According to GGA-PBE, ScRuB₄ in Cmmm has a unit cell volume of 227.3 Å³ and a number of formula units Z of 4.
According to r2SCAN+D3(BJ)-ATM, SrCa₄O₅ in C2/m has a unit cell volume of 286.4 Å³ and a number of formula units Z of 2.
At the r2SCAN+rVV10 level, RbKPdSb2 in Cmcm shows a unit cell volume of 658.0 Å³, a number of atoms in the cell of 20 and a volume per atom of 32.90 Å³.
According to rev-vdW-DF2, GeS (germanium monosulfide) in P6₃mc has a unit cell volume (4 atoms) of 100.9 Å³.
According to optPBE-vdW, TaTiAlMo₅ in I4mm has a unit cell volume of 258.2 Å³ and a number of formula units Z of 2.
At the r²SCAN level, Y₃Ru₂ in P6₃/m shows a unit cell volume (10 atoms) of 237.3 Å³.
At the PET-OMat-S (machine-learned potential) level, HfNiSi₂ in P2₁/m shows a unit cell volume (8 atoms) of 115.6 Å³.
At the RPBE level, CsCl-type IrAl shows a unit cell volume (2 atoms) of 27.84 Å³.
At the GFN1-xTB (tight binding) level, ordered Sn₀.₂₅Si₀.₇₅ in P3m1 shows a unit cell volume of 96.50 Å³ and a number of atoms in the cell of 4.
At the HSE06 level, CsAs₃O₆ in C2/c shows a unit cell volume (80 atoms) of 2136 Å³.
At the HSE06 level, In₅Al₂As₄P₃ in R3m shows a unit cell volume (hexagonal axes) of 1077 Å³ and a number of atoms in the cell of 42.
At the r²SCAN level, CuCd₂As₂O₈ in P-1 shows a unit cell volume (Z = 1) of 177.3 Å³.
According to GGA-PBEsol, BaGa₂Ge₂O₈ in P2₁/c has a unit cell volume (Z = 4) of 815.9 Å³.
According to SevenNet-l3i5 (machine-learned potential), Ru2BSb in P21 has a unit cell volume of 122.5 Å³, a number of formula units Z of 2 and a volume per atom of 15.31 Å³.
According to r²SCAN, Ba₃NiTe₄ in P4/nmm has a unit cell volume (16 atoms) of 593.0 Å³ and a volume per atom of 37.06 Å³.
At the OFR2 level, D022 NbGa₃ shows a unit cell volume (8 atoms) of 123.3 Å³.
At the r²SCAN level, Ba₂LaAg₂ in R-3 shows a unit cell volume (hexagonal axes, 45 atoms) of 1676 Å³ and a volume per atom of 37.25 Å³.
At the SevenNet-l3i5 (machine-learned potential) level, TiAgIn in C2/m shows a unit cell volume of 229.1 Å³ and a number of formula units Z of 4.
According to r2SCAN+rVV10, Na₄Cr₃UO₁₄ in P-1 has a unit cell volume of 610.7 Å³ and a number of atoms in the cell of 44.
At the HSE12s level, SnSiC in P-3m1 shows a unit cell volume of 105.3 Å³ and a number of atoms in the cell of 6.
At the revTPSS level, ordered Sc₀.₆In₀.₂Al₀.₂N in R3m shows a unit cell volume (hexagonal axes, 30 atoms) of 334.6 Å³.
According to r2SCAN+rVV10, Nb₃Rh in Pm-3n has a unit cell volume of 135.4 Å³, a number of atoms in the cell of 8 and a volume per atom of 16.93 Å³.
According to r²SCAN, Ni4AuAl3 in P4/mmm has a unit cell volume of 98.24 Å³ and a number of formula units Z of 1.
At the SevenNet-l3i5+D3(BJ) (machine-learned potential) level, 3R-molybdenum disulfide shows a unit cell volume (hexagonal axes) of 156.1 Å³ and a number of atoms in the cell of 9.
According to r2SCAN+rVV10, BaBi in Cmmm has a unit cell volume (Z = 4) of 303.1 Å³.
At the r²SCAN level, Sc₃AgN in Pm-3m shows a unit cell volume of 86.45 Å³ and a number of formula units Z of 1.
At the r²SCAN level, Li₄ZrS₄ in C2/m shows a unit cell volume (Z = 2) of 346.3 Å³ and a volume per atom of 19.24 Å³.
At the HSE06 level, Rb2Cs2Zn4As3P in Cm shows a unit cell volume of 707.7 Å³ and a number of formula units Z of 2.
According to GGA-PBE, FeCoPtNi in Pmmm has a unit cell volume of 49.81 Å³ and a number of formula units Z of 1.
At the GGA-PBE level, Gd₄Ir₇Si₆ in Im-3m shows a unit cell volume (34 atoms) of 578.3 Å³.
At the LDA level, HP3-silicon disulfide shows a unit cell volume of 248.6 Å³, a number of atoms in the cell of 12 and a volume per atom of 20.72 Å³.
At the r²SCAN level, LaYSbO₂ in I4mm shows a unit cell volume of 212.9 Å³ and a number of formula units Z of 2.